Calculated properties

With r2SCAN+rVV10, we obtain for CuYOSe [R-3m] a volume of the conventional unit cell (hexagonal axes, 24 atoms) of 397.9 Å³ and a volume per atom of 16.58 Å³.
Calculations on Pd2HfGa [Fm-3m] with r2SCAN meta-GGA yield a volume of the conventional unit cell of 259.5 Å³, a number of formula units Z of 4 and a volume per atom of 16.22 Å³.
With PET-MAD-S 1.6+D3(BJ) (machine-learned potential), we obtain for CdSnSe2 [R3m] a volume of the conventional unit cell (hexagonal axes) of 358.3 Å³ and a number of formula units Z of 3.
Calculations on W3Nb [P4/mmm] with HSE06 hybrid DFT yield a volume of the conventional unit cell of 64.90 Å³ and a number of atoms in the cell of 4.
Calculations on ZnNi2Hf3 [P4/mmm] with r2SCAN meta-GGA yield a volume of the conventional unit cell (6 atoms) of 98.52 Å³ and a volume per atom of 16.42 Å³.
Calculations on In7Mg2Ba3 [R-3m] with PET-OMat-S (machine-learned potential) yield a volume of the conventional unit cell (hexagonal axes) of 1096 Å³ and a number of formula units Z of 3.
With DFT (PBEsol), we obtain for KLaTi2O6 [P4/mmm] a volume of the conventional unit cell (Z = 1) of 118.6 Å³.
Calculations on YMn3FeB [P6/mmm] with r2SCAN meta-GGA yield a volume of the conventional unit cell (Z = 2) of 172.7 Å³.
Calculations on L12 Au3Cu with r2SCAN meta-GGA yield a volume of the conventional unit cell (4 atoms) of 64.59 Å³.
With DFT-LDA, we obtain for CIN [R3m] a volume of the conventional unit cell (hexagonal axes, 9 atoms) of 202.4 Å³.
With PBE+D3(BJ), we obtain for InB3N3As [Pmm2] a volume of the conventional unit cell (8 atoms) of 148.3 Å³.
Calculations on TaCsS3 [P63mc] with PET-OMat-S (machine-learned potential) yield a volume of the conventional unit cell of 300.5 Å³ and a number of formula units Z of 2.
Calculations on α-beryllium dichloride [Ibam] with optB86b-vdW yield a volume of the conventional unit cell of 261.1 Å³, a number of atoms in the cell of 12 and a volume per atom of 21.76 Å³.
With r2SCAN meta-GGA, we obtain for CaNb2S6 [C2/m] a volume of the conventional unit cell (Z = 2) of 440.9 Å³.
With HSE06 hybrid DFT, we obtain for Li16NiFe8B7O32 [C2] a volume of the conventional unit cell of 1226 Å³ and a number of atoms in the cell of 128.
With rev-vdW-DF2, we obtain for cubic zinc(II) sulfide a volume of the conventional unit cell of 160.1 Å³ and a number of formula units Z of 4.
With vdW-DF-C09, we obtain for ScAu3Al2 [P4/mmm] a volume of the conventional unit cell (6 atoms) of 101.5 Å³ and a volume per atom of 16.91 Å³.
Calculations on TaTlF6 [R-3] with r2SCAN+rVV10 yield a volume of the conventional unit cell (hexagonal axes, Z = 3) of 370.6 Å³ and a volume per atom of 15.44 Å³.
With DFT (PBEsol), we obtain for SnSi3C4 [P3m1] a volume of the conventional unit cell of 93.24 Å³ and a number of atoms in the cell of 8.
With DFT (PBEsol), we obtain for AlCuNiMo [P4mm] a volume of the conventional unit cell of 50.44 Å³ and a number of atoms in the cell of 4.
Calculations on PbLiSb2 [P4/mmm] with r2SCAN+rVV10 yield a volume of the conventional unit cell (Z = 1) of 104.0 Å³.
Calculations on NaCaMgFeSi4O12 [C2] with r2SCAN+U yield a volume of the conventional unit cell (40 atoms) of 434.8 Å³.
Calculations on AuAlS2 [Pccm] with r2SCAN+D4 yield a volume of the conventional unit cell (8 atoms) of 178.5 Å³ and a volume per atom of 22.31 Å³.
With DFT (PBEsol), we obtain for SnZnMgO4 [Imma] a volume of the conventional unit cell (28 atoms) of 319.9 Å³.
With PET-OMat-S (machine-learned potential), we obtain for NiPt3Al [Cm] a volume of the conventional unit cell of 143.6 Å³ and a number of atoms in the cell of 10.
Calculations on Mn3ZnCuO8 [Cm] with DFT (PBE) yield a volume of the conventional unit cell (26 atoms) of 270.9 Å³.
With optB86b-vdW, we obtain for indium(II) sulfide [I4/mcm] a volume of the conventional unit cell (Z = 8) of 399.0 Å³.
With r2SCAN meta-GGA, we obtain for CuCa2Ge2As [R3m] a volume of the conventional unit cell (hexagonal axes) of 392.8 Å³ and a number of formula units Z of 3.
With r2SCANh, we obtain for CrFeAc2O6 [R-3] a volume of the conventional unit cell (hexagonal axes, Z = 3) of 371.4 Å³ and a volume per atom of 12.38 Å³.
Calculations on IrCo3 [P21/m] with r2SCAN meta-GGA yield a volume of the conventional unit cell of 94.80 Å³, a number of atoms in the cell of 8 and a volume per atom of 11.85 Å³.
Calculations on Ba2SbNbO6 [C2/m] with r2SCAN meta-GGA yield a volume of the conventional unit cell of 306.7 Å³ and a number of atoms in the cell of 20.
With DFT-LDA, we obtain for B2NAs [P-6m2] a volume of the conventional unit cell of 51.23 Å³ and a number of formula units Z of 1.